DFT results

compound; symmetry; functional; result
Cd₃MgSe₄; #160; DFT-HSE06; "cell volume (hexagonal axes) 679.6 Å³; number of formula units Z 3"
Ag₃AuMg₄; #229; SevenNet-l3i5 (machine-learned potential); "unit-cell volume 295.2 Å³; number of formula units Z 2; volume per atom 18.45 Å³"
InMo₃; #223; DFT-HSE06; volume of the unit cell (Z = 2) 129.8 Å³
Al₉GeV₃; #194; DFT-PBE; "conventional cell volume 411.8 Å³; number of atoms in the cell 26"
GaS₃Sc₄; #139; DFT-r2SCAN; volume of the conventional unit cell (16 atoms) 296.6 Å³
Cd₃P₂; #206; PET-OMat-S (machine-learned potential); "volume of the unit cell 1955 Å³; number of formula units Z 16; volume per atom 24.43 Å³"
Mg5Pd; P-62m; SCAN+rVV10; "unit-cell volume 113.7 Å³; number of formula units Z 1"
CCr₃N₂; #71; DFT-r2SCAN; "conventional cell volume 106.9 Å³; number of atoms in the cell 12"